[a switching path (energies and Berry phases in r2SCAN+U)] bismuth cadmium manganese oxide (Bi2CdMnO6) [R3]: ideal polarisation reversal field = 41.2 MV/cm